{"compound": "CsCuPo", "space_group": "C2/m", "method": "hybrid DFT (HSE06)", "theoretical smallest direct gap [eV]": 0.92, "theoretical band gap in the presence of spin-orbit coupling [eV]": 0.60, "theoretical min. direct gap (incl. SOC) [eV]": 0.60}
{"compound": "AgCuPu2O8", "space_group": "P-1", "method": "r2SCAN shifted to the HSE06 gap", "theoretical excess of the optical onset over the energy gap [eV]": 0.00, "direct absorption edge (α = 10 μm⁻¹) [eV]": 1.85, "ideal solar conversion efficiency of a 0.5 micron thick PV cell without phonon-assisted absorption [%]": 26.3}